[r2SCAN] CaBe2Ge2-type UCo2P2: mean Bader charge (U) = 1.64 e, mean Bader charge (Co) = -0.07 e, mean Bader charge (P) = -0.74 e
[HSE06] MgLa2TiO6 in C2/m, uniaxial [001] strain of +2.4%: calculated band gap = 4.84 eV
[HSE06] ZnGa3ON3 in P1, O_N center, 1a (0.15, 0.33, 0.44): transition level above valence band (+1/0) = 2.58 eV, transition level below conduction band (+1/0) = 0.03 eV
[r²SCAN with HSE06 band edges] Ca2ThSi8O20 in I422, Nb_Th center: zero phonon line (electron capture at charge +1) = 3.72 eV, relaxation energy (electron capture at charge +1) = 0.87 eV, mean phonon energy (electron capture at charge +1) = 106 meV, lower bound on the Huang Rhys factor (electron capture at charge +1) = 8.1, classical barrier to nonradiative capture (electron capture at charge +1) = 2.35 eV, emission peak if radiative (electron capture at charge +1) = 2.86 eV
[r²SCAN+rVV10] two-layer CuBiP2Se6 (bulk space group 148) (remark: this method failed a lab check: work of separation): work of separation = 0.265 J/m²
[r2SCAN] Pd3Pt3Ag2 in C2/m: interband ε2 (3 eV) = 11, interband ε2 (5 eV) = 4.8
[r2SCAN] Ca3PaN4 in P2/c: net magnetic moment = 0.12 μB per atom
[r²SCAN+rVV10] Na(110)/PdCu3(110): work of separation = 1.63 J/m², shortest distance across = 2.75 Å, contact potential = -1.52 eV
[PET-OMat-S (machine-learned potential)] TaPd3 in Pmmn: lowest optical phonon at the zone centre (negative if imaginary) = 94.53 cm⁻¹
[r²SCAN+D3(BJ)-ATM] orthorhombic lanthanum yttrium oxide, +2.4% biaxial strain parallel to (001): mean electronic relative permittivity = 4.231, long-wavelength refractive index (mean over directions) = 2.057
[r²SCAN with spin–orbit coupling] GeSi7O16 in P3121, holes (remark: The holes are so heavy that they may hop rather than move in bands, which the calculation assumes): Seebeck coefficient at 300 K (doping 1e+18 per cm³) = 758 μV/K, Seebeck coefficient at 300 K (doping 1e+19 per cm³) = 560 μV/K, Seebeck coefficient at 300 K (doping 1e+20 per cm³) = 363 μV/K, Seebeck coefficient at 300 K (doping 1e+21 per cm³) = 177 μV/K
[r²SCAN+rVV10] Rb3CePm2S6 in C2/m: electron mass (along b) = 0.65 m_e, electron mass (along a) = 0.65 m_e, electron mass (normal to the ab plane) = 0.73 m_e